Simulation summary

compound; space group; system; functional; remark; result
boron silicon oxide glass (B0.61Si0.39O1.695); -; -; r2SCAN; a learned potential made the glass; dielectric constant κ (static) 3.493
β-W(100)/δ-NbN(100) interface; -; -; r²SCAN+rVV10; -; "work of separation (WoS) 3.49 J/m2; closest atomic contact across the interface 2.08 Å; work function of W minus that of NbN 2.26 eV"
WMoP2As2; Cm; +1.5% biaxial strain in the (010) plane; PBEsol; -; V/N 15.8 Å^3/atom
rhombohedral AlLaO3; R-3c; Zr_{La}; HSE06; -; FWHM at 300 K of the luminescence from hole capture by a centre of charge 0 0.70 eV
Sn2RbCs2Br7; I4/mmm; -; r²SCAN+rVV10; -; "closest Sn–Br contact distance 2.88 Å; closest Cs–Br contact distance 3.54 Å; closest Rb–Br contact distance 3.98 Å"
LiBaBSe3; C2/m; 6 GPa; HSE06; -; lowest optical phonon frequency at Γ (imaginary shown as negative) 14.77 cm-1
Sn2NbS6; C2/m; freestanding sheet, N = 2 layers; r²SCAN+rVV10; -; cleaving energy 0.30 J/m2
ZrSc4Y; Amm2; -; r2SCAN; -; "shear elastic modulus 33.8 GPa; Young's modulus 84.7 GPa; Poisson ratio 0.25; calculated density 3.86 g/cc; bulk modulus 57.3 GPa; A_U 0.08"